[a model fitted to full electron-phonon transport (PBEsol, on bands fitted to HSE06's)] CaGa2P2 (P63/mmc): highest direction-averaged hole power factor (PF), modeled by a fit to full matrix elements = 9.0 μW/(cm K²), optimal orientation-averaged n-type S²σ from a model fitted to full e-ph matrix elements = 30 μW/(cm K²)
[a model fitted to full electron-phonon transport (PBEsol, on bands fitted to HSE06's)] tin sesquioxide (R-3): highest direction-averaged hole power factor (PF), modeled by a fit to full matrix elements = 4.5 μW/(cm K²)
[a model fitted to full electron-phonon transport (PBEsol, on bands fitted to HSE06's, with spin-orbit coupling)] AlCuMg2Se4 (I-4), carriers: holes: highest direction-averaged hole power factor (PF), modeled by a fit to full matrix elements = 10 μW/(cm K²)
[a model fitted to full electron-phonon transport (PBEsol, on bands fitted to HSE06's, with spin-orbit coupling)] PtSSn (P213), carriers: both: highest direction-averaged hole power factor (PF), modeled by a fit to full matrix elements = 53 μW/(cm K²)
[a model fitted to full electron-phonon transport (PBEsol, on bands fitted to HSE06's, with spin-orbit coupling)] beryllium polonide (F-43m): highest direction-averaged hole power factor (PF), modeled by a fit to full matrix elements = 36 μW/(cm K²)
[a model fitted to full electron-phonon transport (PBEsol, on bands fitted to HSE06's, with spin-orbit coupling)] B3 beryllium sulfide: highest direction-averaged hole power factor (PF), modeled by a fit to full matrix elements = 36 μW/(cm K²)